Calculated properties

| Crystal | Symmetry | Method | Unit cell volume (hexagonal axes) [Å³] | Number of formula units Z |
|---|---|---|---|---|
| Sr$_2$PtAl | R3m | DFT-PBEsol | 394.0 | 3 |